1. VZrCN [R3m]: HSE lowest zone-center optical phonon frequency (negative if imaginary) 160.0 cm⁻¹
2. Er3As2Te [P-3m1]: r2SCAN+rVV10 bulk elastic modulus 83 GPa
3. Cs2KAlCl6 [Fm-3m]: r2SCAN+rVV10 electron effective mass m* 0.47 mₑ
4. Zr5Nb [P-62m]: r²SCAN volume-normalised absorption cross-section of a small spherical particle in water over 400–700 nm 12 μm²/μm³, volume-normalised absorption cross-section of a small spherical particle in water over 700–1350 nm 3.5 μm²/μm³